DFT results

* Cu2ZnGeS4(001)/SrWO4(001) heterojunction: r2SCAN+rVV10 with HSE06 band edges valence band lineup (Cu2ZnGeS4 measured from SrWO4) 3.42 eV, conduction band lineup (Cu2ZnGeS4 measured from SrWO4) -0.87 eV